Q: What does HSE06 give for elpasolite ScNaK<sub>2</sub>F<sub>6</sub>?
A: The calculated min. direct gap is 9.18 eV and the calculated band gap with SOC is 9.16 eV.

Task: estimate the HSE06 result for InNa<sub>2</sub>K<sub>3</sub>O<sub>4</sub> [#14].
Answer: calculated min. direct gap 3.57 eV and calculated band gap with SOC 3.57 eV